Computed values

r²SCAN+rVV10 gives La2SiTe (P63/mmc) an energy above the hull (EAH) of 64 meV atom⁻¹, a crystal binding energy relative to isolated atoms of 5.27 eV atom⁻¹, an electronic density of states at the Fermi level N(EF) of 0.07 per eV per atom, a γ_bare of 0.68 mJ/(mol K²), a density of 5.47 g/cc and a formation enthalpy with spin-orbit coupling of -1.323 eV atom⁻¹.

PBEsol+DMFT predicts that Zr₄FeAl₂O (P-3m1, no. 164) has a Sommerfeld constant of 11.720 mJ/(mol K²).

DFT-r2SCAN predicts that SrNi₂P₄ (Fddd, no. 70) has an isobaric heat capacity at 300 K of 158.2 J/(mol K), a heat capacity per unit mass at 300 K of 0.481 J g⁻¹ K⁻¹ and an electronic specific heat Cel of 2.1 J/(mol K).

DFT-r2SCAN gives double perovskite Sr₂YIrO₆ (P2₁/c, no. 14) an energy above the hull (EAH) of 0.0 meV atom⁻¹, a crystal binding energy relative to isolated atoms of 5.79 eV atom⁻¹, an electronic density of states at the Fermi level N(EF) of 0.32 per eV per atom, a γ_bare of 7.5 mJ/(mol K²), a density of 6.68 g/cc and a formation enthalpy with spin-orbit coupling of -2.621 eV atom⁻¹.

r²SCAN+rVV10, harmonic, at constant volume gives Li₂Zn(CO₃)₂ (R-3, no. 148) a harmonic vibrational heat capacity at 298 K calculated with r2SCAN of 172 J/(mol K).

DFT-r2SCAN gives WAl (P4/nmm, no. 129) an energy above the hull (EAH) of 27 meV atom⁻¹, a crystal binding energy relative to isolated atoms of 5.90 eV atom⁻¹, an electronic density of states at the Fermi level N(EF) of 0.40 per eV per atom, a γ_bare of 1.88 mJ/(mol K²), a density of 11.41 g/cc and a formation enthalpy with spin-orbit coupling of -0.102 eV atom⁻¹.

PBEsol+DMFT predicts that Ta₃Ni (Pm-3n, no. 223) has a Sommerfeld constant of 8.064 mJ/(mol K²).

DFT-r2SCAN predicts that eta2-CuAl (C2/m, no. 12) has an isochoric molar heat capacity at 50 K of 8.6 J/(mol K), an isochoric molar heat capacity at 100 K of 25.6 J/(mol K), an isochoric molar heat capacity at 200 K of 40.6 J/(mol K), an isochoric molar heat capacity at 298 K of 45.2 J/(mol K), an isochoric molar heat capacity at 600 K of 48.6 J/(mol K) and an isochoric molar heat capacity at 1000 K of 49.4 J/(mol K). As measured, CuAl (C2/m) has a heat capacity of 48.2 J/(mol K) (298 K).

PBEsol+DMFT predicts that ordered Ta₁.₅Nb₁.₅In (I4mm, no. 107) has a Sommerfeld constant of 5.780 mJ/(mol K²).

DFT-r2SCAN gives SmRh4B4 (P42/nmc) a phonon entropy at 50 K of 17.1 J/(mol K), a phonon entropy at 100 K of 63.9 J/(mol K), a phonon entropy at 200 K of 151.2 J/(mol K), a phonon entropy at 298 K of 220.5 J/(mol K), a phonon entropy at 600 K of 361.8 J/(mol K) and a phonon entropy at 1000 K of 472.5 J/(mol K).

PBEsol+DMFT predicts that MgYPdRh (F-43m, no. 216) has a Sommerfeld constant of 4.976 mJ/(mol K²).

DFT-r2SCAN gives Cu4Al a volume change vs. the unreacted elements of -1.20 %, a formation energy relative to the pure elements of -60.0 kJ/mol, an energy with respect to the most stable combination of other phases of 18.0 kJ/mol, a modulus of elasticity of 146 GPa, a K of 145 GPa and a polycrystalline shear modulus of 55 GPa.